Sr2ScRhO6 (No. 225) | HSE06 | theoretical minimum direct band gap 0.10 eV
MgS (No. 186) | HISS | theoretical smallest direct gap 5.091 eV
Si0.74Mg0.17B0.09O0.663N0.748 glass | r²SCAN+rVV10 (remark: a learned potential made the glass) | average bond length d_avg 1.761 Å | formation energy -1.880 eV per atom
Li3Mn(HPO4)(PO4) (No. 4) | r²SCAN+U | volume 10.1 Å^3/atom
KTl2NdBr6 (No. 146) | r²SCAN+rVV10 (remark: 4f levels left out) | energy above hull (E_hull) 71 meV atom⁻¹ | volumetric mass density 4.72 g/cc | heat of formation with spin-orbit effects included -1.580 eV per atom
RhPSe (P213), I on Se's site | r²SCAN with HSE06 band edges (remark: further charges may be stable) | (+/0) level relative to the valence band maximum 1.83 eV | (+/0) level's depth below the conduction band minimum 0.02 eV
Cs2CaIBr3 (No. 71) | r²SCAN+rVV10 | energy above hull (E_hull) 63 meV atom⁻¹ | cohesive energy E_c 3.44 eV per atom | volumetric mass density 3.65 g/cc | heat of formation with spin-orbit effects included -2.057 eV per atom
tetragonal Mo3B2(100) on rhombohedral CaSnF6(01-12) | r²SCAN+rVV10 | minimum atom–atom distance between film and substrate 1.99 Å | interface dipole 0.53 eV
Rb4KI5 (I4/mmm) | vdW-DF-cx | hole conductivity effective mass (directional harmonic mean) 1.276 m₀
BaCuGe (Pnma) | r2SCAN | unscreened free-carrier plasma energy ħω_p 2.34 eV | smallest principal value of unscreened ħω_p 0.99 eV | energy of the lowest plasmon mode 10.63 eV | absorptance averaged over the solar spectrum in the opaque limit 55 % | visible light transmittance of a 10 nm film 37 % | bandwidth of hyperbolic dispersion 0.15 eV
MgFeScO4 (No. 91) | r²SCAN+U | incompressibility 173 GPa
PuGa4 (No. 74) | r2SCAN | reflectivity (450 nm) 67 % | reflectivity (550 nm) 67 % | reflectivity (633 nm) 67 % | reflectivity (650 nm) 67 %
Y4ZnS3 (No. 139) | r2SCAN | incompressibility 84 GPa
InCSO3F3 (No. 2) | r²SCAN+rVV10 | effective electron mass at 10° to the a* axis 0.78 m₀ | effective electron mass along a direction 9° from [010] 1.9 m₀
C10H2Ag4O8 (No. 14) | r²SCAN+rVV10 | energy above hull (E_hull) 231 meV atom⁻¹ | cohesive energy E_c 5.39 eV per atom | volumetric mass density 4.15 g/cc
Ba3Sr2In4 (No. 164) | r2SCAN | wavelength of the reflectance dip 720 nm | minimum reflectance of the dip 57 %
Mg(NO3)2 (No. 205), conduction electrons | r²SCAN with spin–orbit coupling (remark: The electrons are so heavy that they may hop rather than move in bands, which the calculation assumes) | Seebeck coefficient α for a doping density of 1e+18/cm³ at 600 K -883 μV/K | Seebeck coefficient α for a doping density of 1e+19/cm³ at 600 K -684 μV/K | Seebeck coefficient α for a doping density of 1e+20/cm³ at 600 K -486 μV/K | Seebeck coefficient α for a doping density of 1e+21/cm³ at 600 K -286 μV/K
Sc6PtP2S3 (No. 12) | r2SCAN | wavelength of the reflectance dip 540 nm | minimum reflectance of the dip 27 %
monoclinic ZrO2, Mg-on-Zr substitution adjacent to a N-on-O substitution | HSE06 (remark: Mg_Zr–N_O(+5) has rearranged away from the named sites; Mg_Zr–N_O(+5) may not be converged) | (5+/3+) level relative to the valence band maximum 1.10 eV | (5+/3+) level's depth below the conduction band minimum 4.11 eV
MnAu8Cu2, (110)-oriented film, ≈8-Å-thick layer with the outermost Au substituted by Ag, indices in the ordered crystal's lattice basis | WC | net spin moment 0.40 μB/atom
La3Mn2N6 (No. 139), double counting: following, bands: pbesol, kelvin: 600 | PBEsol+DMFT at 600 K | spectral weight on magnetic ions normalised to the total at the poorer edge of the DMFT energy gap, assigned 0 if there is no gap or a broad band sets it 0.00 %
MnPt8 (I4/mmm) | r2SCAN | volumetric mass density 19.69 g/cc | energy above the convex hull of competing phases -3 meV atom⁻¹ | cohesive energy E_c 5.65 eV per atom | electronic DOS g(E_F) 0.87 per eV per atom
Ag2BeSiS4 (No. 82), Sr-on-Ag substitution, 2c position, (x, y, z) = (0, 0.5, 0.25) | r²SCAN with HSE06 band edges | (+/−) level relative to the valence band maximum 2.96 eV | (+/−) level's depth below the conduction band minimum 0.42 eV
TaCo2B (No. 14) | r2SCAN | closest Co–B contact distance 2.08 Å | closest Ta–B contact distance 2.43 Å